{"compound": "ZrNb4VN6", "space_group": "R3", "method": "GGA-PBEsol", "volume of the unit cell (hexagonal axes, 36 atoms) [Å³]": 371.8}
{"compound": "PtSeS", "space_group": "P2/m", "method": "r²SCAN+rVV10", "volume of the unit cell [Å³]": 248.3, "number of atoms in the cell": 12, "volume per atom [Å³]": 20.69}
{"compound": "Gd3IrAuIn", "space_group": "P3m1", "method": "r2SCAN meta-GGA", "volume of the unit cell (6 atoms) [Å³]": 141.1, "volume per atom [Å³]": 23.52}
{"compound": "AgInSb", "space_group": "R3m", "method": "r2SCAN meta-GGA", "volume of the unit cell (hexagonal axes) [Å³]": 215.2, "number of atoms in the cell": 9}
{"compound": "Ba2Al2GeSi", "space_group": "P-6m2", "method": "r2SCAN meta-GGA", "volume of the unit cell [Å³]": 168.5, "number of formula units Z": 1}
{"compound": "Hf4NiPtSi6", "space_group": "Fmm2", "method": "optPBE-vdW", "volume of the unit cell [Å³]": 788.1, "number of formula units Z": 4, "volume per atom [Å³]": 16.42}
{"compound": "NbPt2Co", "space_group": "P4/mmm", "method": "HSE06 hybrid DFT", "volume of the unit cell [Å³]": 56.87, "number of atoms in the cell": 4, "volume per atom [Å³]": 14.22}
{"compound": "Co2CrGaO6", "space_group": "R3", "method": "PET-OMat-S (machine-learned potential)", "volume of the unit cell (hexagonal axes) [Å³]": 281.5, "number of atoms in the cell": 30, "volume per atom [Å³]": 9.383}
{"compound": "Hg4Se3S", "space_group": "Pmn2_1", "method": "r²SCAN+rVV10", "volume of the unit cell (16 atoms) [Å³]": 450.1, "volume per atom [Å³]": 28.13}
{"compound": "LuSbO4", "space_group": "P2_12_12", "method": "GGA-PBE", "volume of the unit cell [Å³]": 154.8, "number of formula units Z": 2}
{"compound": "Bi2SbSe5", "space_group": "C2/m", "method": "r²SCAN+rVV10", "volume of the unit cell (32 atoms) [Å³]": 928.3}
{"compound": "Hg2Ni3TeO8", "space_group": "C2/m", "method": "r²SCAN+U", "volume of the unit cell (Z = 2) [Å³]": 391.2, "volume per atom [Å³]": 13.97}